Simulation summary

DFT-r2SCAN run on cubic Ba2DyOsO6 (Fm-3m, cubic) finished: net magnetic moment excluding 4f moments = 0.00 μB per formula unit
DFT-PBEsol run on cubic Au2CoSn (F-43m, cubic) finished: formation enthalpy = 0.16 eV/atom
DFT-r2SCAN run on rhombohedral Cu6Zn (R-3, rhombohedral) finished: real dielectric function ε1(633 nm) = -14, imaginary part of the dielectric function at 633 nm = 5.1
DFT-r2SCAN run on tetragonal Ac2Sc2Ge2C (I4/mmm, tetragonal) finished: bulk resistivity times mean free path along the axis where the product is largest = 155 ×10⁻¹⁶ Ω m²
AMSET (r²SCAN's bands fitted to HSE06's, with spin-orbit coupling) run on rhombohedral GaAlO3 (R-3, rhombohedral), temperature: 300, bands: hse06, carriers: electrons, doping: 19 finished: electron mobility at room temperature (AMSET) = 255 cm²/Vs, electron drift mobility along the second-best axis at room temperature from AMSET = 252 cm²/Vs, relative contribution of polar optical phonons to electron scattering in the pure crystal at room temperature = 91 %, inverse electron lifetime due to polar phonons in the impurity-free crystal at room temperature = 18.0 per ps, AMSET-calculated mobility at room temperature for an electron concentration of 10¹⁹ cm⁻³ = 143 cm²/Vs, electrical conductivity at an electron concentration of 10¹⁹ cm⁻³ and 300 K (AMSET) = 229 S/cm
DFT-r2SCAN run on HfTi3Si2C6 (P3m1) finished: minimum optical phonon frequency ω_min at the Γ point (imaginary modes negative) = 38.62 cm⁻¹
r²SCAN+rVV10 run on P-4m2 InGaP2(100) [zincblende (110)] on I-42d ZnSnAs2(110) (remark: not checked against measurements) finished: valence band offset (InGaP2 relative to ZnSnAs2) = -0.45 eV, conduction band offset (InGaP2 relative to ZnSnAs2) = 0.65 eV
DFT-r2SCAN run on ThCo2Ge2 (I4/mmm) finished: formation enthalpy = -0.57 eV/atom
r²SCAN with HSE06 band edges run on triclinic GaPSeS3 (P1, triclinic), gallium vacancy, optimal growth conditions for forming the defect (remark: further charges may be stable) finished: charge-state -3 formation energy (EF at the VB maximum) = 7.27 eV
DFT-r2SCAN run on rhombohedral Cs2Zn3RhF12 (R-3m, rhombohedral) finished: minimum Rh–F interatomic distance = 1.93 angstrom, minimum Zn–F interatomic distance = 1.96 angstrom, minimum Cs–F interatomic distance = 3.07 angstrom
r²SCAN + spin-orbit coupling run on monoclinic RbGeVTe3 (P21/m, monoclinic) finished: net spin magnetization = 0.12 T
PET-OMat-S (machine-learned potential) run on SnSi3O8 (Immm) finished: minimum optical phonon frequency ω_min at the Γ point (imaginary modes negative) = -137.2 cm⁻¹